DFT results

Calculations on electrons in CaAgAsO4 (Cmcm) with HSE06+SOC yield an absolute Seebeck coefficient S(T = 900 K) at doping level N = 1e+18 cm⁻³ of -516 μV/K, an absolute Seebeck coefficient S(T = 900 K) at doping level N = 1e+19 cm⁻³ of -320 μV/K and an absolute Seebeck coefficient S(T = 900 K) at doping level N = 1e+20 cm⁻³ of -142 μV/K.

Calculations on MgZn2Ge3 (Cmmm) with GGA-PBEsol (remark: without LO-TO splitting) yield a maximum zone-center phonon frequency (no LO-TO splitting) of 222 cm^-1.

Calculations on YC2 (yttrium dicarbide) (C2/m, No. 12) with r²SCAN yield an intraband plasma frequency of 3.06 eV, a Fermi velocity vF (rms) of 7.44 ×10⁵ m/s, a bulk resistivity × electron mean free path of 40.7 ×10⁻¹⁶ Ω m², a smallest principal plasma frequency of 1.93 eV, a largest principal plasma frequency of 4.54 eV and a figure of merit ρλ along the optimal transport axis of 19.9 ×10⁻¹⁶ Ω m².

With r2SCAN+rVV10, we obtain for C11H7ClO3 (P-1, No. 2) an average net Bader charge per C atom of 0.28 e, an average net Bader charge per H atom of 0.10 e, an average net Bader charge per O atom of -1.19 e and an average net Bader charge per Cl atom of -0.23 e.